At the DFT-r2SCAN level, orthorhombic NbWMo4 (Cmmm) shows a field gradient Vzz (Nb) of 0.52 ×10²¹ V/m², a field gradient's asymmetry (Nb) of 0.49, a quadrupole coupling size (Nb) of 3.99 MHz, a highest NQR line (Nb) of 0.652 MHz, a field gradient Vzz (W) of 2.57 ×10²¹ V/m² and a field gradient's asymmetry (W) of 0.40.
At the r²SCAN+rVV10 level, Rb2OsCl6 (I4/mmm) shows a field gradient Vzz (Rb) of -0.98 ×10²¹ V/m², a field gradient's asymmetry (Rb) of 0.00, a quadrupole coupling size (Rb) of 3.18 MHz and a highest NQR line (Rb) of 1.59 MHz.
At the DFT-r2SCAN level, hexagonal Hf6PtIn2 (P-62m) shows a field gradient Vzz (In) of 18.0 ×10²¹ V/m², a field gradient's asymmetry (In) of 0.00, a quadrupole coupling size (In) of 336 MHz and a highest NQR line (In) of 56.0 MHz.
At the r²SCAN+rVV10 level, FrLi3Po2 (C2/m) shows a field gradient Vzz (Fr) of -8.52 ×10²¹ V/m² and a field gradient's asymmetry (Fr) of 0.09.
At the DFT-r2SCAN level, LaMn6As4 (P-6m2) shows a field gradient Vzz (La) of -6.66 ×10²¹ V/m², a field gradient's asymmetry (La) of 0.01, a quadrupole coupling size (La) of 33.2 MHz and a highest NQR line (La) of 7.11 MHz.
At the DFT-r2SCAN level, tetragonal TiPt12Sn3 (P4/mmm) shows a field gradient Vzz (Ti) of 0.10 ×10²¹ V/m², a field gradient's asymmetry (Ti) of 0.00, a quadrupole coupling size (Ti) of 0.597 MHz and a highest NQR line (Ti) of 0.128 MHz.
At the DFT-r2SCAN level, ZrCuInGa (Pmmm) shows a field gradient Vzz (Ga) of 10.3 ×10²¹ V/m², a field gradient's asymmetry (Ga) of 0.26, a quadrupole coupling size (Ga) of 42.4 MHz and a highest NQR line (Ga) of 21.4 MHz.
According to r²SCAN+rVV10, monoclinic Tl4N2Br5 (C2/m) has a field gradient Vzz (N) of -11.0 ×10²¹ V/m², a field gradient's asymmetry (N) of 0.01, a quadrupole coupling size (N) of 5.46 MHz and a highest NQR line (N) of 4.10 MHz.
At the DFT-r2SCAN level, orthorhombic Mg5Al2 (Ibam) shows a field gradient Vzz (Al) of -0.54 ×10²¹ V/m², a field gradient's asymmetry (Al) of 0.07, a quadrupole coupling size (Al) of 1.90 MHz and a highest NQR line (Al) of 0.569 MHz.
According to DFT-r2SCAN, trigonal NaAgRhCl6 (P-31c) has a field gradient Vzz (Rh) of -2.18 ×10²¹ V/m², a field gradient's asymmetry (Rh) of 0.00, a field gradient Vzz (Cl) of 21.0 ×10²¹ V/m², a field gradient's asymmetry (Cl) of 0.36, a quadrupole coupling size (Cl) of 41.4 MHz and a highest NQR line (Cl) of 21.1 MHz.
At the r²SCAN+rVV10 level, Ra5SrSe6 (C2/m) shows a field gradient Vzz (Sr) of -0.162 ×10²¹ V/m², a field gradient's asymmetry (Sr) of 0.08, a quadrupole coupling size (Sr) of 1.20 MHz and a highest NQR line (Sr) of 0.200 MHz.
At the r²SCAN+rVV10 level, orthorhombic CsK2Sn2Cl7 (Imm2) shows a field gradient Vzz (Cs) of 2.20 ×10²¹ V/m², a field gradient's asymmetry (Cs) of 0.84, a quadrupole coupling size (Cs) of 0.183 MHz, a highest NQR line (Cs) of 0.036 MHz, a field gradient Vzz (K) of 2.01 ×10²¹ V/m² and a field gradient's asymmetry (K) of 0.74.